Simulation summary

r²SCAN+U with independent particles and r²SCAN+U's gap, at 589 nm predicts that Gd2Mo4O15 (P-1) has a double refraction at 589 nm (if that is longer than the direct-gap wavelength) of 0.081 and an index of refraction at λ = 589 nm (if hν is below the direct bandgap) of 2.25.